Calculated properties

Within r²SCAN, U4Tc7Ge6 (Im-3m) is found to have an electron occupation of the 4s subshell per germanium atom of 1.2, a Ge 4s-band center vs. EF (occupied states) of -9.03 eV, an electron occupation of the 4p subshell per germanium atom of 2.6 and a Ge 4p-band center vs. EF (occupied states) of -3.19 eV.
Within r²SCAN, monoclinic Er2CoGe2 (#12) is found to have an electron occupation of the 5d subshell per erbium atom of 2.2, an Er 5d-band center vs. EF (occupied states) of -2.54 eV, an electron occupation of the 3d subshell per cobalt atom of 7.9, a Co 3d-band center vs. EF (occupied states) of -1.62 eV, an electron occupation of the 4s subshell per germanium atom of 1.3 and a Ge 4s-band center vs. EF (occupied states) of -8.96 eV.
tetragonal Nd2BiO2 (#139) was studied in r²SCAN, where its electron occupation of the 2p subshell per oxygen atom equals 4.8 and its O 2p-band center vs. EF (occupied states) equals -4.34 eV.
Within r²SCAN, monoclinic Y4AuTeS2 (#10) is found to have an electron occupation of the 4d subshell per yttrium atom of 2.2, an Y 4d-band center vs. EF (occupied states) of -3.10 eV, an electron occupation of the 5d subshell per gold atom of 9.6, an Au 5d-band center vs. EF (occupied states) of -5.12 eV, an electron occupation of the 5s subshell per tellurium atom of 1.6 and a Te 5s-band center vs. EF (occupied states) of -12.60 eV.
Within r²SCAN, cubic HfCo4Ag (#216) is found to have an electron occupation of the 5d subshell per hafnium atom of 3.3, a Hf 5d-band center vs. EF (occupied states) of -2.79 eV, an electron occupation of the 3d subshell per cobalt atom of 7.8, a Co 3d-band center vs. EF (occupied states) of -2.75 eV, an electron occupation of the 4d subshell per silver atom of 9.7 and an Ag 4d-band center vs. EF (occupied states) of -5.40 eV.
orthorhombic La6Au5Ga (#71) was studied in r²SCAN, where its electron occupation of the 4s subshell per gallium atom equals 1.3, its Ga 4s-band center vs. EF (occupied states) equals -5.91 eV, its electron occupation of the 4p subshell per gallium atom equals 2.2 and its Ga 4p-band center vs. EF (occupied states) equals -1.38 eV.
Within r²SCAN, Zr6IrC4 (Cmcm) is found to have an electron occupation of the 4d subshell per zirconium atom of 2.8, an electron occupation of the 5d subshell per iridium atom of 8.0, an Ir 5d-band center vs. EF (occupied states) of -3.00 eV, an electron occupation of the 2p subshell per carbon atom of 3.3 and a C 2p-band center vs. EF (occupied states) of -2.67 eV.
tetragonal CsRb2I2Br (#139) was studied in r2SCAN+rVV10, where its electron occupation of the 4p subshell per bromine atom equals 5.8 and its mean energy of the filled bromine 4p states measured from the valence band edge equals -0.83 eV.
C18H30Ag6N4O18S2 (P-1) was studied in r2SCAN+rVV10, where its electron occupation of the 4d subshell per silver atom equals 9.8, its mean energy of the filled silver 4d states measured from the valence band edge equals -2.48 eV, its electron occupation of the 2p subshell per carbon atom equals 2.5, its mean energy of the filled carbon 2p states measured from the valence band edge equals -5.87 eV, its electron occupation of the 2p subshell per oxygen atom equals 4.8 and its mean energy of the filled oxygen 2p states measured from the valence band edge equals -4.55 eV.
tetragonal TbRhSi3 (#107) was studied in r²SCAN, where its electron occupation of the 5d subshell per terbium atom equals 2.2, its Tb 5d-band center vs. EF (occupied states) equals -3.41 eV, its electron occupation of the 4d subshell per rhodium atom equals 8.4, its Rh 4d-band center vs. EF (occupied states) equals -3.90 eV, its electron occupation of the 3p subshell per silicon atom equals 2.7 and its Si 3p-band center vs. EF (occupied states) equals -4.33 eV.
orthorhombic FrP5 (#26) was studied in r2SCAN+rVV10, where its electron occupation of the 3p subshell per phosphorus atom equals 3.5 and its mean energy of the filled phosphorus 3p states measured from the valence band edge equals -3.41 eV.
Na2Mo3Te3O16 (C2) was studied in r²SCAN, where its electron occupation of the 2p subshell per oxygen atom equals 4.8 and its mean energy of the filled oxygen 2p states measured from the valence band edge equals -2.82 eV.